Calculated properties

BiTaO4 in I4_1/amd, No. 141 was studied in HSE06, where its cell volume (Z = 4) equals 377.2 Å³.
Within optB86b-vdW, Rh4SbTe7 in R3, No. 146 is found to have a unit cell volume (hexagonal axes, Z = 3) of 816.8 Å³.
Pt10CuAg in Cm was studied in PBEsol, where its unit cell volume (24 atoms) equals 358.2 Å³.
CuGeP2 in I-42d, No. 122 was studied in PET-OMAD-S (machine-learned potential), where its conventional cell volume equals 293.3 Å³ and its number of atoms in the cell equals 16.
Within r2SCAN+rVV10, Sn2VO3(BO3) in P-1 is found to have a unit cell volume of 473.2 Å³ and a number of formula units Z of 4.
Ba2MgZn4Si3 in P-4m2 was studied in r2SCAN, where its unit cell volume (10 atoms) equals 213.6 Å³ and its volume per atom equals 21.36 Å³.
Ba3SiO in Imma, No. 74 was studied in MACE-MPA-0+D3(BJ) (machine-learned potential), where its cell volume equals 604.1 Å³ and its number of atoms in the cell equals 20.
Within PET-OMAD-S (machine-learned potential), AgSbTeSe in R3m is found to have a cell volume V (hexagonal axes, Z = 3) of 297.1 Å³.
TiGa2Al in I4/mmm was studied in r2SCAN, where its unit cell volume equals 122.6 Å³, its number of atoms in the cell equals 8 and its volume per atom equals 15.32 Å³.
MoCo4Al5 in P4/mmm, No. 123 was studied in PET-OMat-S (machine-learned potential), where its conventional cell volume equals 123.2 Å³, its number of atoms in the cell equals 10 and its volume per atom equals 12.32 Å³.
Sr4P2Te in Fd-3m, No. 227 was studied in r2SCAN+rVV10, where its cell volume (Z = 8) equals 2200 Å³.
Within r2SCAN+U, FePtO2 in R-3m is found to have a cell volume (hexagonal axes, Z = 3) of 139.3 Å³.